DFT results

compound, symmetry, functional, optimally tuned short-range exact-exchange fraction [%], ⟨r²⟩ − ⟨r⟩² of the Wannier function used for tuning [Å²]
WN2 (tungsten dinitride), No. 187, an optimally tuned hybrid (PBE-based), 6.1, 3.96
La17Bi6ScO36, No. 1, an optimally tuned hybrid (PBE-based), 22.0, 1.58